Simulation summary

When the (001) surface plane of bismuth indium selenide (BiInSe₂) in C2/m (BiSe termination above In) is calculated with r2SCAN+rVV10, the E_vac − E_F is 4.2 eV. We ran HSE06 on an intermetallic V₃Ru₃Ga₂(112̄0) slab in R3m (4.2 Å thick) and found that its E_vac − E_F is 4.5 eV. When the (111) surface of CaGdMg2 in Fm-3m is calculated with r2SCAN+rVV10, the E_vac − E_F is 2.9 eV. We ran HSE06 on an intermetallic ScTa₄Fe₅(110) slab in P4/mmm (6.4 Å thick) (remark: doubtful) and found that its E_vac − E_F is 4.4 eV. We ran r2SCAN on an intermetallic VCo(110) slab in Fd3̄m and found that its E_vac − E_F is 4.6 eV. We ran r2SCAN on an Y₄ON₃(100) slab in Pm3̄m (Y₂N₂ termination above Y₂ON) and found that its E_vac − E_F is 1.5 eV. When an intermetallic Sc₄TaRu₅(215) slab in P4/mmm is calculated with r2SCAN+rVV10, the E_vac − E_F is 3.8 eV. When the (211) surface plane of ruthenium phosphide (Ru₂P) in Fm3̄m is calculated with r2SCAN, the E_vac − E_F is 4.6 eV. When a film with its surfaces parallel to the (001) planes of strontium gold germanide (Sr₃Au₂Ge₂) (~14 Å thick, indexed on the ordered crystal's axes, outermost Sr replaced by Ba) is calculated with PBEsol, the E_vac − E_F is 2.5 eV. When the (010) surface plane of hafnium nickel germanide (HfNiGe) in Pnma (3.8 Å thick) is calculated with LDA, the E_vac − E_F is 4.6 eV. We ran r2SCAN on an intermetallic Fe₅Ni₂(107) slab in I4/mmm and found that its E_vac − E_F is 4.8 eV. When the (101) surface plane of zirconium platinum silicide (Zr₄PtSi) in P4/mcc (8.3 Å thick) is calculated with r2SCAN, the E_vac − E_F is 3.6 eV. We ran r2SCAN on a La₆N₃SeS₂(001) slab in C2/m (La termination above N, La and S) and found that its E_vac − E_F is 2.7 eV. When the (001) surface of WMn2B4 in Immm (ending in Mn over B) is calculated with r2SCAN, the E_vac − E_F is 3.5 eV. When the (101̄1) surface plane of tantalum sulfide (Ta₅S₈) in P6₃/mmc (half a layer of S termination above Ta, 2 S, 2 S and 4 Ta) is calculated with r2SCAN, the E_vac − E_F is 5.0 eV. When the (001) surface plane of iron silicide (Fe₇Si) in I4/mmm (2 Fe termination above 2 Fe and 2 Fe) is calculated with r2SCAN, the E_vac − E_F is 3.7 eV. When the (110) surface plane of zirconium platinum nitride (Zr₃PtN) in Cmcm (9.6 Å thick) is calculated with PBEsol, the E_vac − E_F is 3.3 eV. We ran r2SCAN on the (010) surface plane of strontium gold silicide (Sr₃Au₄Si₄) in Immm (Sr₃Au₄Si₄ termination above Sr₃Au₄Si₄) and found that its E_vac − E_F is 3.8 eV. We ran r2SCAN on the (001) surface plane of ytterbium rhodium germanide (YbRh₂Ge₂) in I4/mmm (half a layer of Yb termination above Ge) and found that its E_vac − E_F is 2.5 eV. We ran r2SCAN+SOC on an ultrathin sheet of palladium bismuth selenide (Pd₅BiSe₂) in I4/mmm (1-layer) and found that its E_vac − E_F is 4.8 eV. We ran r2SCAN on an intermetallic Zr₂NiAl₃(112̄3) slab in R3̄m and found that its E_vac − E_F is 4.0 eV. When the (112̄0) surface plane of tantalum molybdenum nitride (Ta₂MoN₃) in P6̄m2 (4.4 Å thick) is calculated with r2SCAN+rVV10, the E_vac − E_F is 4.2 eV. When an intermetallic TaRh₂Ni(100) slab in I4/mmm (7.7 Å thick) is calculated with PBEsol, the E_vac − E_F is 4.7 eV. When the (010) surface plane of barium iron nitride (Ba₂Fe₂N₃) in Cmce (Ba termination above Fe) is calculated with r2SCAN, the E_vac − E_F is 2.5 eV. When an ultrathin sheet of SnAsSe₃ (double layer, interlayer rotation 180°, Se over a subsurface Se site) is calculated with r2SCAN+D3(BJ), the E_vac − E_F is 5.1 eV. When the (10-10) surface of Sc4CoPd2Zn in R-3m (5.3 Å film) is calculated with r2SCAN+rVV10, the E_vac − E_F is 3.5 eV. We ran r2SCAN on an AlSc₆B₈O₃(011̄2) slab in P3̄m1 and found that its E_vac − E_F is 3.3 eV. When the (10-14) surface of PrAgAl2 in R-3m is calculated with r2SCAN, the E_vac − E_F is 3.3 eV. We ran r2SCAN on an intermetallic Sc₂CoAl₈(001) slab in P4/mmm (ScAl termination above 2 Al and Co) and found that its E_vac − E_F is 4.0 eV. We ran r2SCAN on the (110) surface of Nb5Cu4Si4 in I4/m (ending in Cu over NbCuSi) and found that its E_vac − E_F is 4.2 eV. We ran r2SCAN on an intermetallic La₅Ag₃(110) slab in P4/mmm (5.3 Å thick) and found that its E_vac − E_F is 2.8 eV. When the (111) surface plane of strontium calcium rhenium oxide (Sr₂CaReO₆) in P2₁/c is calculated with r2SCAN, the E_vac − E_F is 3.3 eV.